r²SCAN+rVV10 run on tetragonal HgGa₂Po₄ [I4̄, No. 82] finished: enthalpy of formation = -0.18 eV per atom
r²SCAN+rVV10 run on In₄Se₃(010)/AlInAs₂(100) [zincblende (110)] interface finished: ideal work of separation (W_sep) = 0.631 J/m2, minimum distance across the interface d_min = 2.43 angstrom, interfacial dipole = -0.461 eV
r2SCAN run on orthorhombic Ni₃Cu₃In₂ [Pmmm, No. 47] finished: Ni 3d electron count per atom (filled states) = 9.0, centre of gravity of the occupied Ni 3d states with respect to the Fermi energy = -1.65 eV, Cu 3d electron count per atom (filled states) = 9.7, centre of gravity of the occupied Cu 3d states with respect to the Fermi energy = -3.23 eV, In 5s electron count per atom (filled states) = 1.3, centre of gravity of the occupied In 5s states with respect to the Fermi energy = -6.62 eV
r²SCAN+rVV10 run on orthorhombic Pd₂Se₃ [Pbcn, No. 60] finished: elastic shear modulus = 27 GPa, Young's modulus of elasticity = 75 GPa
r2SCAN run on orthorhombic SrCuScTe₂S [Cmcm, No. 63] finished: Sr-site Vzz = 0.56 ×10²¹ V/m², (Vxx − Vyy)/Vzz at the Sr site = 0.82, magnitude of the Sr quadrupole coupling constant = 4.10 MHz, highest ν_NQR(Sr) = 0.645 MHz, Cu-site Vzz = -1.52 ×10²¹ V/m², (Vxx − Vyy)/Vzz at the Cu site = 0.29
rev-vdW-DF2 run on tetragonal BaAg₂AuZn [I4mm, No. 107] finished: density of states N(E) averaged over approximately EF ± 0.2 eV = 0.407 states/eV per atom
PBEsol run on cubic V₃Mo [Fm3̄m, No. 225] finished: average volume per atom = 13.5 Å³/atom
r2SCAN run on tetragonal NbPt₁₂Ga₃ [P4/mmm, No. 123] finished: Bader partial charge averaged over Nb sites = 1.77 e, Bader partial charge averaged over Pt sites = -0.39 e, Bader partial charge averaged over Ga sites = 0.97 e
r²SCAN+U run on monoclinic Sr₃NiInO₆ [C2/c, No. 15] finished: elastic constant C44 = 52.4 GPa, elastic constant C55 = 85.5 GPa, elastic constant C66 = 53.9 GPa, elastic constant C15 = 27.4 GPa, elastic constant C25 = -10.3 GPa, elastic constant C35 = 6.2 GPa
r2SCAN run on monoclinic Pb₃ZnS₃Te [Pm, No. 6] finished: enthalpy of formation = -0.55 eV per atom
r2SCAN run on monoclinic Ag₂OF₂ [C2/m, No. 12], neutral Ag vacancy, under Ag-rich conditions, 4i site with fractional coordinates 0.17, 0, 0.86 finished: unrelaxed defect formation energy = 1.12 eV
BEEF-vdW run on hexagonal Ni₃Zn₄ [P6₃/m, No. 176], neutral C interstitial, supercell of 28 atoms finished: density of states N(E) averaged over approximately EF ± 0.4 eV = 0.470 states/eV per atom